DFT results

Task: estimate the r2SCAN meta-GGA result for BaGa2O4 (P63).
Answer: mean on site force constant (Ba) 91 N/m, mean on site force constant (Ga) 384 N/m and mean on site force constant (O) 226 N/m

Task: estimate the r2SCAN meta-GGA result for Cu4SiP8 (I41/a).
Answer: field gradient Vzz (Cu) 3.93 ×10²¹ V/m², field gradient's asymmetry (Cu) 0.28, quadrupole coupling size (Cu) 20.9 MHz, highest NQR line (Cu) 10.6 MHz, field gradient Vzz (Si) -0.158 ×10²¹ V/m² and field gradient's asymmetry (Si) 0.00

Q: What does r2SCAN meta-GGA give for LaEuRu4Si4 (P4/mmm)?
A: The plasma frequency is 3.57 eV, the rms Fermi velocity is 3.78 ×10⁵ m/s, the resistivity times mean free path is 16.2 ×10⁻¹⁶ Ω m², the lowest plasma frequency is 3.14 eV, the highest plasma frequency is 4.30 eV and the resistivity times mean free path along best axis is 11.7 ×10⁻¹⁶ Ω m².

Task: estimate the HSE06 hybrid DFT result for a Mn-for-Hf substitution (Mn_Hf) in Hf2N2S (Immm).
Answer: transition level above valence band (0/-1) 0.22 eV, transition level below conduction band (0/-1) 2.99 eV, transition level above valence band (-1/-2) 1.73 eV and transition level below conduction band (-1/-2) 1.48 eV

Task: estimate the r2SCAN meta-GGA result for Zn2MnS3 (Cc).
Answer: largest spin moment within a sphere 4.15 μB and best other order less best altermagnet -2.1 meV per magnetic atom

Task: estimate the r2SCAN+rVV10 result for Zr2Ga (I4/mcm).
Answer: magnetic moment 0.00 μB/atom

Task: estimate the PET-OMAD-S (machine-learned potential) result for In6AlAs7 (R3m).
Answer: elastic constant C44 22.18 GPa, Poisson's ratio (Hill average) 0.297, Vickers hardness (empirical estimate) 3.885 GPa, longitudinal speed of sound in a polycrystal 4.082 km/s, transverse speed of sound in a polycrystal 2.192 km/s and elastic Debye temperature 241.5 K

Q: What does r2SCAN meta-GGA give for NbV5Cr6 (Immm)?
A: The magnetisation is 0.31 T and the spin polarisation at Fermi level is -72 %.